First-principles data

Compound, Symmetry, Theory, Result
Al6InMgBa2, "C222, #21", BEEF-vdW, cell volume (Z = 2) 502.3 Å³; volume per atom 25.12 Å³
manganese orthogermanate (Mn2GeO4), "Fd-3m, #227", r2SCAN+U, cell volume (56 atoms) 626.6 Å³
GdBO3, C2/c, PBE+U, cell volume 696.0 Å³; number of atoms in the cell 60
SrGeAs2O8, C2/m, hybrid DFT (HSE06), cell volume (Z = 2) 319.5 Å³
Zn3CdS2Se2, "P3m1, #156", PET-OMAD-S (machine-learned potential), cell volume 176.6 Å³; number of formula units Z 1
CrLiSe2, "P6_3mc, #186", DFT (r2SCAN), cell volume (Z = 2) 148.0 Å³; volume per atom 18.50 Å³
GaAlNi8Zr4Sb2, "C2/m, #12", SevenNet-l3i5 (machine-learned potential), cell volume 494.8 Å³; number of atoms in the cell 32
Cs2MnBr6, Fm-3m, r2SCAN+U, cell volume 1247 Å³; number of atoms in the cell 36; volume per atom 34.65 Å³